First-principles data

1. Fe4CoIrSi2 in P-4m2, #115: DFT-r2SCAN magnetization M 1.31 Bohr magnetons per atom
2. La2YSc in R3m, #160: BEEF-vdW (remark: doubtful: it includes the strain energy of another functional's geometry) heat of formation 0.07 eV/atom